DFT results

Calculations on zircon-type ZrSiO₄ with r²SCAN yield an electron self-trapping energy of 0.57 eV. With r²SCAN, we obtain for Rb₂GeTeO₆ (space group R3) an electron self-trapping energy of 0.37 eV and an energy of the self-trapped electron level below the conduction band edge of 1.76 eV. With r²SCAN, we obtain for NaVO₂(OH)₂ (space group Fdd2) an electron self-trapping energy of 1.35 eV, an energy of the self-trapped electron level below the conduction band edge of 3.59 eV and a depth of the self-trapped electron level on V of 3.59 eV. With r²SCAN, we obtain for lithium metatitanate (space group Cmc2₁) an electron self-trapping energy of 0.65 eV, an energy of the self-trapped electron level below the conduction band edge of 1.71 eV and a depth of the self-trapped electron level on Ti of 1.71 eV. Calculations on tetragonal barium tungstate with r²SCAN yield an electron self-trapping energy of 1.01 eV, an energy of the self-trapped electron level below the conduction band edge of 2.56 eV and a depth of the self-trapped electron level on W of 2.56 eV.